Calculated properties

trigonal Ti8Al4C3O (P-3m1, No. 164) was studied in r²SCAN, where its shear modulus equals 119 GPa, its Young's modulus equals 282 GPa, its Poisson ratio equals 0.19, its density equals 4.14 g/cm³, its hydrostatic bulk modulus equals 151 GPa and its universal anisotropy index equals 0.02.
tetragonal Nb16Co16GaGe15 (P-42m, No. 111) was studied in GGA-PBEsol, where its shear modulus equals 100 GPa and its Young's modulus equals 256 GPa.
tetragonal Ca2La4Sb3N2 (I4/mmm, No. 139) was studied in r2SCAN+rVV10, where its shear modulus equals 31.9 GPa, its Young's modulus equals 81.6 GPa, its Poisson ratio equals 0.28, its density equals 5.48 g/cm³, its hydrostatic bulk modulus equals 61.6 GPa and its universal anisotropy index equals 0.17.
Within r²SCAN, hexagonal Ni12Pt2Si7 (P-6, No. 174) is found to have a shear modulus of 63 GPa and a Young's modulus of 173 GPa.
tetragonal HfGeTe (P4/nmm, No. 129) was studied in r²SCAN, where its shear modulus equals 33 GPa and its Young's modulus equals 79 GPa.
AgSbO3 (C2/m) was studied in r²SCAN, where its shear modulus equals 24.3 GPa, its Young's modulus equals 67.3 GPa, its Poisson ratio equals 0.39, its density equals 6.52 g/cm³, its hydrostatic bulk modulus equals 89.3 GPa and its universal anisotropy index equals 8.3.
Within r²SCAN, tetragonal Mg3Ag4 (I4/mmm, No. 139) is found to have a shear modulus of 27.8 GPa, a Young's modulus of 74.1 GPa, a Poisson ratio of 0.33, a density of 6.69 g/cm³, a hydrostatic bulk modulus of 74.3 GPa and a universal anisotropy index of 4.6.
Within r²SCAN, TcSi (P213) is found to have a shear modulus of 107 GPa and a Young's modulus of 280 GPa.
cubic Sc6WN8 (Fm-3m, No. 225) was studied in LDA, where its shear modulus equals 156 GPa and its Young's modulus equals 376 GPa.
Within r²SCAN, tetragonal Pt9ZnSn2 (P4/mmm, No. 123) is found to have a shear modulus of 74.1 GPa, a Young's modulus of 200 GPa, a Poisson ratio of 0.35, a density of 18.1 g/cm³, a hydrostatic bulk modulus of 226 GPa and a universal anisotropy index of 0.09.
Within r²SCAN, monoclinic TlHP2O7 (P21/c, No. 14) is found to have a shear modulus of 23.8 GPa, a Young's modulus of 62.4 GPa, a Poisson ratio of 0.31, a density of 4.43 g/cm³, a hydrostatic bulk modulus of 53.1 GPa and a universal anisotropy index of 0.91.
orthorhombic YFe2Co2Cu (Amm2, No. 38) was studied in r²SCAN, where its shear modulus equals 49 GPa and its Young's modulus equals 130 GPa.